DFT results

[DFT-r2SCAN] Ba2Ag4O3 (C2/m): cell volume (Z = 4) = 656.6 Å³
[PET-OMat-S+D3(BJ) (machine-learned potential)] Zn4Mg4S7Se (P3m1): cell volume (16 atoms) = 339.8 Å³, volume per atom = 21.24 Å³
[r2SCAN+rVV10] SbF3 (Ama2): cell volume (16 atoms) = 248.3 Å³
[DFT (LDA)] ScGaN2 (P4/mmm): cell volume = 40.91 Å³, number of formula units Z = 1, volume per atom = 10.23 Å³
[MACE-MPA-0 (machine-learned potential)] HfNbCN (P3m1): cell volume = 46.34 Å³, number of formula units Z = 1
[DFT-PBEsol] AuPdTi2 (Pmm2): cell volume (4 atoms) = 62.47 Å³
[PET-OMAD-S (machine-learned potential)] Au3ZnPt4 (Fmm2): cell volume = 496.9 Å³, number of atoms in the cell = 32, volume per atom = 15.53 Å³
[LAK] Sn2RbBr5 (I4/mcm): cell volume = 1111 Å³, number of formula units Z = 4